{"compound": "monoclinic C₁₆H₁₂ClNO₂S", "space_group": "Cc, monoclinic", "method": "r²SCAN+rVV10", "cell volume per atom [Å³/atom]": 10}
{"compound": "tetragonal La₂AlSn₈", "space_group": "P4/mmm, tetragonal", "method": "DFT (r2SCAN)", "cell volume per atom [Å³/atom]": 27}
{"compound": "triclinic Ba₈Al₁₆O₃₁", "space_group": "P1, triclinic", "method": "DFT (r2SCAN)", "cell volume per atom [Å³/atom]": 15}
{"compound": "orthorhombic Pb₃Ru₃O₁₀", "space_group": "Imm2, orthorhombic", "method": "DFT (r2SCAN)", "cell volume per atom [Å³/atom]": 13}
{"compound": "tetragonal Cr₃MnGa₂", "space_group": "P4mm, tetragonal", "method": "DFT (r2SCAN)", "cell volume per atom [Å³/atom]": 14}
{"compound": "SbO(SO4)", "space_group": "P-1", "method": "DFT (r2SCAN)", "cell volume per atom [Å³/atom]": 14}
{"compound": "TiRh2In", "space_group": "Fm-3m", "method": "DFT-PBEsol", "cell volume per atom [Å³/atom]": 15}
{"compound": "BaSi7P10", "space_group": "P1", "system": "-1.6% biaxial strain in the (001) plane", "method": "DFT (r2SCAN)", "cell volume per atom [Å³/atom]": 20}
{"compound": "trigonal Li₂CaSe₂", "space_group": "P3̄m1, trigonal", "method": "r²SCAN+rVV10", "cell volume per atom [Å³/atom]": 21}
{"compound": "BaZrₓSn₁₋ₓO₃ (x = 0.381)", "space_group": "Pm3̄m, cubic", "system": "random solid solution", "method": "DFT (r2SCAN)", "cell volume per atom [Å³/atom]": 14}
{"compound": "RaCaSi", "space_group": "P4/nmm", "method": "DFT (r2SCAN)", "cell volume per atom [Å³/atom]": 35}
{"compound": "monoclinic C₁₈H₁₂N₂O₂Pt", "space_group": "P2₁/c, monoclinic", "method": "r²SCAN+rVV10", "cell volume per atom [Å³/atom]": 10}
{"compound": "monoclinic BaSr₂Pb₃S₆", "space_group": "C2/m, monoclinic", "method": "DFT (r2SCAN)", "cell volume per atom [Å³/atom]": 28}
{"compound": "tetragonal PrRhNiPbSb", "space_group": "P4/nmm, tetragonal", "method": "DFT-PBEsol", "cell volume per atom [Å³/atom]": 20}
{"compound": "trigonal La₃As₂Bi", "space_group": "P3̄m1, trigonal", "method": "HISS", "cell volume per atom [Å³/atom]": 32}
{"compound": "KHf2(AsO4)3", "space_group": "R-3c", "method": "DFT (r2SCAN)", "cell volume per atom [Å³/atom]": 16}